Simulation summary

PbMg8Hf7F48 [Fm-3m, No. 225] | r2SCAN | magnetic moment per formula unit: 0.00 μB
LaHfN2 [R-3m, No. 166] | r2SCAN | magnetic moment per formula unit: 0.00 μB
PdPtFeTe6 [P312] | HSE06 | magnetic moment per formula unit: 0.01 μB
NiSnTe3 [C2/m, No. 12] | r2SCAN+rVV10 | magnetic moment per formula unit: 0.00 μB
MnGeTe2 [Pmmm, No. 47] | LDA | magnetic moment per formula unit: 0.00 μB
L10 NiAu | PBE | magnetic moment per formula unit: 0.35 μB
Na2HgO2 [Fddd, No. 70] | r2SCAN | magnetic moment per formula unit: 0.00 μB
Li2Ni3F12 [P-1] | r2SCAN (remark: the magnetic order is undecided) | magnetic moment per formula unit: 2.00 μB
Ba3Ca3IrPt2 [P-62m] | r2SCAN | magnetic moment per formula unit: 0.00 μB
OsTlCl6 [R-3m, No. 166] | r2SCAN | magnetic moment per formula unit: 0.00 μB
BeSnF4 [Pmn2_1, No. 31] | r2SCAN | magnetic moment per formula unit: 0.00 μB
In3Te2 [R-3m, No. 166] | r2SCAN | magnetic moment per formula unit: 0.00 μB
Pb7C2 [P-1, No. 2] | r2SCAN | magnetic moment per formula unit: 0.00 μB
KCu3O2 [R3m, No. 160] | r2SCAN | magnetic moment per formula unit: 0.00 μB
Rb2Na4Ba6Sr3Te12 [R3] | vdW-DF-cx | magnetic moment per formula unit: 0.00 μB
ZrSnSe3 [Pnma, No. 62] | HSE06+D3 | magnetic moment per formula unit: 0.00 μB
SrMn2Si2O7 [Cmcm, No. 63] | PBE+U | magnetic moment per formula unit: 0.00 μB
Sr3MgSn3 [C2/m, No. 12] | r2SCAN | magnetic moment per formula unit: 0.00 μB
Sc31PdAg32 [Im-3m] | PBEsol | magnetic moment per formula unit: 0.00 μB
Ce5P4S [Immm, No. 71] | PBEsol | magnetic moment per formula unit: 2.04 μB
InBr [Cmcm, No. 63] | r2SCAN+rVV10 | magnetic moment per formula unit: 0.00 μB
Cr15Ta16O84(SO4) [R3m] | r2SCAN+rVV10 | magnetic moment per formula unit: 0.00 μB
La2ScTiO6 [Pm, No. 6] | r2SCAN (remark: another spin order may be lower) | magnetic moment per formula unit: 1.01 μB
TiNiGa [P-62m] | PBEsol | magnetic moment per formula unit: 0.00 μB
MnPt7 [I4/mmm] | r2SCAN (remark: another spin order may be lower) | magnetic moment per formula unit: 5.20 μB
ScHf3O6 [Cmm2, No. 35] | r2SCAN | magnetic moment per formula unit: 0.00 μB
CsLiSn2 [P1, No. 1] | r2SCAN+rVV10 | magnetic moment per formula unit: 0.00 μB
ZrVSe4 [P2/m, No. 10] | OFR2 | magnetic moment per formula unit: 1.12 μB
Tl2MgPdF6 [I4/m, No. 87] | r2SCAN+rVV10 | magnetic moment per formula unit: 0.00 μB
Ca3Ni2Ge3 [Cmcm] | r2SCAN | magnetic moment per formula unit: 0.00 μB
LaCo3Ga2 [P6/mmm, No. 191] | r2SCAN | magnetic moment per formula unit: 0.00 μB
CO2 [P4_2/mnm, No. 136] | optB86b-vdW | magnetic moment per formula unit: 0.00 μB